Calculated properties

[DFT (PBEsol)] SrCu4Sn2 (I4/mcm): unit-cell volume (28 atoms) = 505.7 Å³
[DFT-LDA] SnO (No. 189): volume of the conventional unit cell = 95.67 Å³, number of atoms in the cell = 6
[PET-MAD-S 1.6+D3(BJ) (machine-learned potential)] BeHg3Zn2Se6 (No. 8): volume of the unit cell (24 atoms) = 591.4 Å³
[AM05] CaTaN2 (No. 166): unit cell volume (hexagonal axes) = 141.6 Å³, number of formula units Z = 3, volume per atom = 11.80 Å³
[HSE06+D3] Si2H4O2SSe (No. 7): unit-cell volume = 292.8 Å³, number of atoms in the cell = 20
[DFT (r2SCAN)] cubic BaF2 (Fm-3m): unit cell volume (12 atoms) = 236.8 Å³, volume per atom = 19.73 Å³
[DFT (PBEsol)] Nd2Ni12P7 (P-6): cell volume V = 258.7 Å³, number of formula units Z = 1, volume per atom = 12.32 Å³
[DFT (r2SCAN)] La2Au3Zn (Fmmm): volume of the conventional unit cell (Z = 8) = 1144 Å³
[DFT (PBEsol)] Cr6PdGa (No. 200): unit cell volume (Z = 1) = 95.72 Å³, volume per atom = 11.96 Å³
[DFT (r2SCAN)] YRh2Si2 (I4/mmm): unit cell volume (Z = 2) = 162.5 Å³, volume per atom = 16.25 Å³
[DFT (r2SCAN)] Hf3In2Ga (No. 57): conventional cell volume = 496.6 Å³, number of formula units Z = 4
[MACE-MPA-0 (machine-learned potential)] CoMgSb (F-43m): cell volume V (Z = 4) = 224.7 Å³
[DFT (PBEsol)] SiGe5P8 (Pm): conventional cell volume = 312.9 Å³, number of formula units Z = 1, volume per atom = 22.35 Å³
[DFT (r2SCAN)] Gd3AmS6 (No. 11): unit-cell volume (20 atoms) = 483.8 Å³
[SevenNet-0+D3(BJ) (machine-learned potential)] Li2HfBr6 (No. 162): unit cell volume = 231.0 Å³, number of atoms in the cell = 9
[DFT (r2SCAN)] Ca3Si2P4 (No. 14): conventional cell volume (Z = 4) = 787.0 Å³